DFT results

When ScCrB2O6 [R-3] is calculated with r2SCAN (remark: the magnetic order is undecided), the maximum atomic magnetic moment μ_max is 2.46 Bohr magnetons, the magnetization is 0.37 T and the energy of the lowest non-ferromagnetic order relative to the ferromagnetic state is 0.0 meV per magnetic atom.

When Be2VP2O8 [P-3] is calculated with r2SCAN+U, the volume per atom is 10.2 Å³ per atom.

When NiMn2Ge [P4/mmm] is calculated with r2SCAN, the net magnetic moment μ is 0.00 Bohr magnetons per atom.

When HfLi2I6 [R-3] is calculated with HSE06+D3, the computed VBM–CBM gap is 3.09 eV.

When a two-dimensional crystal of ReZrS4 is calculated with PBEsol, the DOS within ~0.2 eV of EF is 0.288 states/eV per atom.

We ran r2SCAN on Be2BaN2 [I4/mcm] and found that its bulk modulus B0 is 105 GPa.

When neodymium aluminium borate [C2/c] is calculated with r2SCAN shifted to the HSE06 gap, the static index of refraction (electronic only) is 1.73, the electronic dielectric constant is 2.99, the index of refraction at 589 nm is 1.74, the long-wavelength birefringence is 0.074, the optical birefringence at 589 nm is 0.076 and the Abbe number Vd is 75. When NdAl3(BO3)4 (huntite, R32) is measured, the refractive index is 1.79 (in the basal plane).

When Ti4EuBa3O10 [I4/mmm] is calculated with PBEsol, the computed VBM–CBM gap is 0.00 eV.

When alpha-ZrBa2F8 (001) (F-terminated, with 2 F beneath, from the bulk band edges) is calculated with HSE06, the E_vac − E_CBM is 0.87 eV.

When VHf3CN2 [I4mm] is calculated with r2SCAN, the volume per atom is 12.7 Å³ per atom.

When Ga6V2Hf3 [Pmmn] is calculated with r2SCAN, the log-log slope of magnetic moment versus volume is 2.66 and the bulk modulus B is 123 GPa.

When substitutional S on the O site neighboring an O monovacancy (SO–VO) in alpha-quartz silicon dioxide [P3221] is calculated with HSE06 (remark: S_O–v_O(-2) has rearranged away from the named sites; the host may rearrange around S_O–v_O(-2)), the binding energy of the complex (S_{O}^{0} + V_{O}^{-} + e⁻ ⇌ (S_{O}–V_{O})^{2-}, isolated defects minus complex) is 0.71 eV.

When CrB-type YSi [Cmcm] (+3% biaxial strain in the (100) plane) is calculated with MACE-MPA-0 (machine-learned potential), the lowest optical phonon frequency at Γ (imaginary shown as negative) is 126.4 cm-1.

When F-43m CdS(110) on P-4m2 InGaAs2(100) [zincblende (110)] is calculated with r2SCAN+rVV10 (remark: not checked against measurements), the valence band offset Ev(CdS) − Ev(InGaAs2) is -1.23 eV and the conduction band offset Ec(CdS) − Ec(InGaAs2) is 0.05 eV.

We ran r2SCAN on Zr2ZnLaN4 [Cmcm] and found that its wavelength of the dip in reflectivity is 540 nm and its reflectivity at the dip is 18 %.

When WCoO3F2 [Cmcm] is calculated with r2SCAN+U, the pressure derivative of the band gap is -21.8 meV/GPa, the computed dE_g/d ln V is 2.24 eV, the computed volume deformation potential of the minimum direct band gap is 2.28 eV, the log-log slope of magnetic moment versus volume is 0.03 and the bulk modulus B is 103 GPa.

When RuTaAs [Pnma] is calculated with r2SCAN, the Ta 5d projected DOS at the Fermi level (states/eV per Ta atom) is 0.32, the Ru 4d projected DOS at the Fermi level (states/eV per Ru atom) is 0.26, the As 4s projected DOS at the Fermi level (states/eV per As atom) is 0.006 and the As 4p projected DOS at the Fermi level (states/eV per As atom) is 0.031.

We ran HSE06 on Sn2AgLiBr6 [R3] and found that its computed direct gap Eg^dir is 3.53 eV, its computed band gap in the presence of spin-orbit coupling is 3.24 eV and its computed smallest same-k valence-to-conduction gap with SOC is 3.24 eV.

When Rb2CsF3 [Immm] is calculated with r2SCAN shifted to the HSE06 gap, the static index of refraction (electronic only) is 1.47, the electronic dielectric constant is 2.15, the index of refraction at 589 nm is 1.48, the long-wavelength birefringence is 0.001, the optical birefringence at 589 nm is 0.001 and the Abbe number Vd is 84.

When NaCa3SiS3 [P-42m] is calculated with HSE06, the computed direct gap Eg^dir is 1.07 eV.

We ran r2SCAN-L on Pd2Nb3 [I4/mmm] ((001) plane strained biaxially by +3%) and found that its DOS within ~0.2 eV of EF is 0.917 states/eV per atom.

We ran r2SCAN+rVV10 on BiSn2Ag [P4/mmm] and found that its average Bader volume of Ag is 20.1 Å^3, its average Bader volume of Sn is 25.4 Å^3 and its average Bader volume of Bi is 30.1 Å^3.

When thallous perchlorate [Pnma] is calculated with r2SCAN, the maximum phonon frequency is 1174 cm-1, the zone-center wavenumber νLO of the highest longitudinal mode is 1174 cm-1, the DOS-weighted average phonon frequency ωav is 420 cm-1, the first-moment Debye temperature is 806 K, the widest phononic band gap is 319 cm-1 and the zero-point vibrational energy is 78.1 meV/atom.

We ran r2SCAN shifted to the HSE06 gap on CuCs2Cl2F4 [I4/mmm] and found that its computed energy difference ΔE (absorption onset minus band gap) is 0.90 eV, its direct optical absorption onset E_onset at 10 μm⁻¹ is 3.82 eV, its direct optical absorption coefficient α at λ = 589 nm is 0.00 per μm and its η_max of an ideal 0.5 μm thick solar cell (direct transitions only) is 0.7 %.